HSE run on Mg2Cd2ZnS5 in Imm2, (1 0 0)-oriented surface, 8.0 Å thin film finished: surface electron affinity (EA) = 3.48 eV
r2SCAN+rVV10 run on RbDy2Cl7 in Pnma, at 300 K finished: lattice thermal conductivity κ_L = 0.68 W/m·K, lattice thermal conductivity κ_pure of isotopically pure material = 0.69 W/m·K, lattice thermal conductivity κ_L for 100 nm grains = 0.61 W/m·K, lattice thermal diffusivity α_L = 0.47 mm²/s, C_V = 1.44 MJ/(m³ K), heat-capacity-weighted anharmonic linewidth (% of frequency) = 6.3
r²SCAN run on YRh2Sn in P4/mmm finished: mean imaginary dielectric constant ε₂ due to interband transitions at wavelengths of 800 to 2500 nm = 25
r²SCAN run on Sn3W(PO4)6 in R3 finished: elastic modulus c15 = -1.3 GPa
r2SCAN+rVV10 run on SiPF in P3m1 finished: E_hull = 81 meV/atom, E_coh = 4.52 eV atom⁻¹, density = 2.26 g cm⁻³
r²SCAN run on α-quartz germanium dioxide, Ge-site B (remark: the host may rearrange around B_Ge(+1)) finished: transition level ε(+/0) measured from the VBM = 0.01 eV
r2SCAN+rVV10 run on Ba2ZrS4 (001)/Lu2O3 (100) stack finished: work of separation (WoS) = 1.36 J/m2, shortest film–substrate distance = 2.29 Å, dipole-induced potential shift at the interface = 0.48 eV
r²SCAN run on Y3Mg3IrCuGa in P-6 finished: ε_2 at 3 eV excluding the intraband (Drude) term = 9.5, ε_2 at 5 eV excluding the intraband (Drude) term = 5.8
r²SCAN run on LaCoRhAs2 in P4/nmm finished: net magnetization = 0.14 T, spin polarization P at the Fermi energy = -13 %
PBEsol+DMFT run on Ca2MnNi3As4 in C222, Bi substituting for As (site 1 of 3), 1 in 12 finished: largest paramagnetic-state d-shell local moment at long times = 3.228 Bohr magnetons, largest instantaneous d-electron local moment = 3.441 Bohr magnetons
r2SCAN+rVV10 run on Ba2UZnO6 in Fm-3m, +1.5% equibiaxial strain in (001) finished: average volume per atom = 14.8 Å^3/atom
r²SCAN run on TaNb2Pd in P4mm finished: real part of the dielectric function at 633 nm = -7.7, ε_2 at 633 nm = 32
r2SCAN+rVV10 run on Pm-3m Ca3BiN(110) on P63/mmc LiNbO2(0001) finished: work of separation (WoS) = 1.00 J/m2, shortest film–substrate distance = 2.38 Å, dipole-induced potential shift at the interface = 1.29 eV
r2SCAN+rVV10 run on Ba2MnUTe5 in Cmc21 finished: size of the spin moment per manganese atom with spin-orbit interaction included = 4.27 Bohr magnetons, size of the spin moment per uranium atom with spin-orbit interaction included = 2.13 Bohr magnetons, total spin mag. moment incl. SO coupling = 6.90 μB per formula unit
r²SCAN run on Mg3AgBi in P21/m finished: N_4d(E_F) of Ag in states/(eV·Ag atom) = 0.029, N_6s(E_F) of Bi in states/(eV·Bi atom) = 0.024, N_6p(E_F) of Bi in states/(eV·Bi atom) = 0.25
r2SCAN+U run on SrCu3Rh4O12 in Im-3 finished: calculated bandgap = 0.00 eV
r²SCAN run on HfCoSi in Pnma finished: E_form = -0.82 eV atom⁻¹
r2SCAN+rVV10 run on a-Al42.86N14.29O42.86 (remark: a learned potential made the glass; this method failed its lab check; its conductivities tend to be low) finished: Allen-Feldman thermal conductivity at 300 K = 1.58 W/m·K, α(300 K) = 0.645 mm²/s
r²SCAN run on Sr3AlHO4 in I4/mcm, T = 300 K finished: 50% quantile of the κ_L-weighted phonon frequency distribution for a 100 nm grain size = 115 cm^-1, 90% quantile of the κ_L-weighted phonon frequency distribution for a 100 nm grain size = 414 cm^-1
r²SCAN run on clinopyroxene NaInGe2O6 finished: ⟨q_Bader⟩(Na) = 0.89 e, ⟨q_Bader⟩(In) = 2.04 e, ⟨q_Bader⟩(Ge) = 2.49 e, ⟨q_Bader⟩(O) = -1.32 e
r²SCAN run on Ag2MgPdF6 in C2/m finished: ⟨q_Bader⟩(Ag) = 0.78 e, ⟨q_Bader⟩(Mg) = 1.79 e, ⟨q_Bader⟩(Pd) = 1.13 e, ⟨q_Bader⟩(F) = -0.75 e
r²SCAN run on orthorhombic barium disilicide in Pnma, T = 300 K finished: κ_L along a in a single 100 nm grain = 0.89 W/m·K, lattice thermal conductivity along the b axis within a single 100 nm grain = 1.1 W/m·K, intragranular κ_lat along the c axis (grain size 100 nm) = 0.96 W/m·K
r2SCAN+D3(BJ) run on InHSe in P-1 finished: average volume per atom = 24.5 Å^3/atom
r²SCAN run on SrCa2SbN in P4/mmm, T = 300 K finished: lattice thermal conductivity κ_L = 4.3 W/m·K, lattice thermal conductivity κ_pure of isotopically pure material = 4.3 W/m·K, lattice thermal conductivity κ_L for 100 nm grains = 3.4 W/m·K, lattice thermal diffusivity α_L = 2.7 mm²/s, C_V = 1.56 MJ/(m³ K), heat-capacity-weighted anharmonic linewidth (% of frequency) = 2.4
r²SCAN run on Zn2RhV3O8 in R-3m finished: density = 5.73 g cm⁻³, E_coh = 5.31 eV atom⁻¹
r²SCAN run on ZrFeRh4Zn2 in P4/mmm finished: occupation n_4d per Zr atom = 3.0, DOS-weighted average of E − E_F over occupied Zr 4d states = -3.00 eV, occupation n_3d per Fe atom = 6.4, DOS-weighted average of E − E_F over occupied Fe 3d states = -3.67 eV, occupation n_4d per Rh atom = 8.5, DOS-weighted average of E − E_F over occupied Rh 4d states = -2.53 eV
r2SCAN+rVV10 run on Na3SmTm2Se6 in C2/m finished: average volume per atom = 24.9 Å^3/atom
r²SCAN run on Zr4As3 in I-43d finished: ε_2 at 3 eV excluding the intraband (Drude) term = 9.7, ε_2 at 5 eV excluding the intraband (Drude) term = 11
HSE run on MgZrIrCu in F-43m finished: average volume per atom = 16.3 Å^3/atom
r²SCAN run on BeCN2 in I-42d, (3 1 0)-oriented surface, Be-terminated, with N beneath finished: occupied surface-state level above the bulk VBM = 0.78 eV, unoccupied surface-state depth (E_c − E_ss) = 0.33 eV, isotropic surface stress f (tensile positive) = 0.0 N/m
r²SCAN run on La2Pt3GaAl4 in P-4m2 finished: ε_2 at 3 eV excluding the intraband (Drude) term = 8.4, ε_2 at 5 eV excluding the intraband (Drude) term = 7.9
r²SCAN run on K2Pt(NO2)3Cl3 in P21/m (remark: without LO-TO splitting) finished: ω_max(Γ) = 1571 cm^-1